{"formula": "Ti₂W₃", "sg": "R3̄m, #166", "xc": "optB88-vdW", "volume of the conventional unit cell (hexagonal axes) [Å³]": 240.6, "number of atoms in the cell": 15}
{"formula": "YNi₃Al₂", "sg": "P6/mmm, #191", "xc": "r²SCAN", "unit-cell volume [Å³]": 265.3, "number of atoms in the cell": 18}
{"formula": "cubic lead scandium tantalate", "xc": "PBEsol", "conventional cell volume (Z = 4) [Å³]": 529.5}
{"formula": "molybdenum (Mo)", "xc": "r²SCAN", "cell volume (2 atoms) [Å³]": 31.38}
{"formula": "W2CuAl", "sg": "Pmmm", "xc": "BEEF-vdW", "unit cell volume [Å³]": 59.74, "number of formula units Z": 1}
{"formula": "SnTiS₂Se₂", "sg": "P3m1, #156", "xc": "rVV10", "unit-cell volume (Z = 2) [Å³]": 281.8}
{"formula": "palladium thiophosphate (Pd₃P₂S₈)", "sg": "P3̄m1, #164", "xc": "OFR2", "unit cell volume [Å³]": 300.7, "number of atoms in the cell": 13, "volume per atom [Å³]": 23.13}
{"formula": "Ta₂Ag", "sg": "Fmmm, #69", "xc": "r²SCAN", "volume of the unit cell [Å³]": 212.5, "number of formula units Z": 4, "volume per atom [Å³]": 17.70}